Simulation summary

Formula; Space group; Method; Remark; Total spin moment per formula unit [μB]
orthorhombic MnTaB2; Amm2, #38; r2SCAN; another spin order may be lower; 2.22
perovskite-type Rh3CeB; -; PBEsol; -; 0.00
trigonal RhCa2H6; P-3m1, #164; r2SCAN; -; 0.00
Cd3HgMn2Te6; P3m1; SCAN+rVV10; not the ground state; 10.00
hexagonal Sn3Sc5; P63/mcm, #193; BEEF-vdW; -; 0.00
tetragonal Ni3PdFe2Re4; P4mm, #99; LDA; another spin order may be lower; 3.88
orthorhombic Zn3LaBa; Cmcm, #63; r2SCAN+rVV10; -; 0.00
PrN2; C2/c; r2SCAN; 4f moments left out; 0.00
FeMoS4Cl; P4/nmm; TASK; -; 0.00
hexagonal InMnLa3S7; P63, #173; HSE06; not the ground state; 5.00
monoclinic YbKSiS4; P21, #4; BEEF-vdW; -; 0.99
Co7Zn6Ge2; Fd-3m; PBE; -; 0.40
orthorhombic Co2LaSbN; Cmcm, #63; r2SCAN; -; 0.00
RbSmTe2; R-3m; r2SCAN+rVV10; 4f moments left out; 0.00
trigonal MoMgF8; P-3, #147; HSE06+D3; -; 0.00
Cd5Te4Se; R3m; r2SCAN+rVV10; -; 0.00